Simulation summary

[DFT (r2SCAN)] Y2Ni2Zn (Immm): nearest neighbours (Ni–Ni) = 2.46 Å, nearest neighbours (Ni–Zn) = 2.56 Å, nearest neighbours (Y–Ni) = 2.81 Å
[r2SCAN+rVV10 shifted to the HSE06 gap] Rb2Tb2PuS6 (#12): refractive index at long wavelengths = 2.14, electronic permittivity = 4.58, refractive index at 589 nm = 2.27, birefringence at long wavelengths = 0.208, birefringence at 589 nm = 0.311, onset of direct absorption at 1 per μm = 2.27 eV
[mTASK] Ga3Al2As5 (#119), on the lattice of Ga3Al2P5: theoretical smallest direct gap = 2.392 eV [experiment: Al0.40Ga0.60As (alloy, F-43m): band gap = 1.92 eV (film, 296 K, band-edge photoluminescence peak energy, composition by AES)]
[DFT (r2SCAN)] EuMoO4F (#14): rms displacement at 298 K (Eu, a) = 0.079 Å, rms displacement at 298 K (Eu, b) = 0.082 Å, rms displacement at 298 K (Eu, c) = 0.072 Å, rms displacement at 298 K (Mo, a) = 0.083 Å, rms displacement at 298 K (Mo, b) = 0.073 Å, rms displacement at 298 K (Mo, c) = 0.081 Å
[DFT-LDA] (100)-oriented ScPtIn2 surface (#139), 6.7 Å film (remark: doubtful): density of states within about 0.2 eV of the Fermi level = 0.765 states/eV per atom
[r2SCAN+D3(BJ)] (110)-oriented MgW4Ir5 surface (#123), 5.9 Å film: work function = 4.8 eV
[r2SCAN+rVV10] CsYGeS3 (#11): nearest neighbours (Ge–S) = 2.30 Å, nearest neighbours (Y–S) = 2.70 Å, nearest neighbours (Cs–S) = 3.49 Å
[the study of a defect (r2SCAN+rVV10, against HSE06's band edges)] Ga2Se5 (C2/m), interstitial Cl: defect's formation energy in mid-gap, under the growth that favours it = 2.02 eV, interstitial's formation energy in mid-gap, from its element = 0.65 eV
[r2SCAN+U] BiMn2OsO8 (#65): mean Bader charge (Bi) = 2.40 e, mean Bader charge (Mn) = 1.84 e, mean Bader charge (Os) = 2.52 e, mean Bader charge (O) = -1.08 e
[hybrid DFT (HSE06)] Pb3Si4 (#166): theoretical band gap = 0.0 eV
[r2SCAN+rVV10] MgAlCrS4 (#62): shear modulus = 39 GPa, Young's modulus = 100 GPa
[DFT (r2SCAN)] apatite pentacalcium fluoride triphosphate, at 300 K: frequency below which heat is carried (50%) = 72 cm-1
[DFT (r2SCAN)] Ti5VGa6 (Immm): mean Bader basin volume (Ti) = 11.7 Å³, mean Bader basin volume (V) = 12.9 Å³, mean Bader basin volume (Ga) = 18.5 Å³
[DFT (r2SCAN)] Mn4CoRu (#65): plasma frequency = 3.95 eV, rms Fermi velocity = 3.89 ×10⁵ m/s, resistivity times mean free path = 13.1 ×10⁻¹⁶ Ω m², lowest plasma frequency = 2.85 eV, highest plasma frequency = 4.71 eV, resistivity times mean free path along best axis = 9.77 ×10⁻¹⁶ Ω m²
[r2SCAN shifted to the HSE06 gap] Ti2Pt2GaBi (#122): theoretical onset above band gap = 0.35 eV, onset of direct absorption at 10 per μm = 1.75 eV, direct absorption at 589 nm = 37 per μm, efficiency of an ideal solar cell 0.5 μm thick by direct absorption = 23.6 %
[DFT (r2SCAN)] La4Fe3IrSi4 (#115): mean Bader basin volume (La) = 25.6 Å³, mean Bader basin volume (Fe) = 13.5 Å³, mean Bader basin volume (Ir) = 22.1 Å³, mean Bader basin volume (Si) = 21.0 Å³
[rev-vdW-DF2] tetragonal Mn2B (I4/mcm): spin moment of Mn = 0.89 μB, spin moment of B = 0.00 μB
[r2SCAN shifted to the HSE06 gap] Ca3Be2TiSi2As6O20 (#165): refractive index at long wavelengths = 1.84, electronic permittivity = 3.38, refractive index at 589 nm = 1.88, birefringence at long wavelengths = 0.045, birefringence at 589 nm = 0.045, Abbe number = 30
[DFT (r2SCAN)] Sc6NbAl5 (#71): states at the Fermi level per eV per atom of its element (Sc 3d) = 0.65, states at the Fermi level per eV per atom of its element (Nb 4d) = 1.33, states at the Fermi level per eV per atom of its element (Al 3p) = 0.25
[hybrid DFT (HSE06)] SrPb2Bi (#123), -0.8% biaxial strain in the (110) plane: theoretical band gap = 0.0 eV
[DFT (r2SCAN)] Hf5N4 (#164), no spin: density = 13.61 g/cm³, cohesive energy = 7.39 eV/atom, states at Fermi level = 0.307 per eV per atom
[hybrid DFT (HSE06)] (101)-oriented FePdTeO6 surface (#102), O termination above FeO, from the bulk band edges: surface electron affinity = 6.0 eV
[DFT (r2SCAN)] Ti2BN (#63), +0.75% shear strain between [100] and [010]: density of states within about 0.2 eV of the Fermi level = 0.352 states/eV per atom, energy relative to the unstrained cell = 0.246 meV/atom, shear stress = 1.074 GPa
[DFT (r2SCAN)] MgRh3B2 (#191): nearest neighbours (Rh–B) = 2.14 Å, nearest neighbours (Mg–Mg) = 2.87 Å